Simulation summary

When cubic Ba₄AsS₃ in Pm3̄m, No. 221 is calculated with DFT-r2SCAN, the unit-cell volume is 272.5 Å³ and the number of atoms in the cell is 8.
When trigonal AuSb₈ in P3̄m1, No. 164 is calculated with DFT-r2SCAN, the conventional cell volume is 260.8 Å³ and the number of formula units Z is 1.
We ran DFT-r2SCAN on LiHoW2O8 in P2/c and found that its unit cell volume (Z = 2) is 289.2 Å³ and its volume per atom is 12.05 Å³.
We ran SevenNet-0 (machine-learned potential) on tetragonal ZrNbO₄ in I4₁md, No. 109 and found that its unit-cell volume (Z = 4) is 308.3 Å³ and its volume per atom is 12.85 Å³.
When monoclinic Ag₄SiCO₆ in Pm, No. 6 is calculated with DFT-r2SCAN, the unit-cell volume is 150.5 Å³ and the number of formula units Z is 1.
When HgPb2Br4 in C2/m is calculated with PET-OMAD-S (machine-learned potential), the unit cell volume is 525.2 Å³ and the number of formula units Z is 2.
When trigonal LiIn₂H₆ in P321, No. 150 is calculated with DFT-PBEsol, the unit cell volume is 103.8 Å³ and the number of formula units Z is 1.
We ran r2SCAN+rVV10 on rhombohedral GeBi₂Se₄ in R3m, No. 160 and found that its unit cell volume (hexagonal axes) is 573.5 Å³, its number of atoms in the cell is 21 and its volume per atom is 27.31 Å³.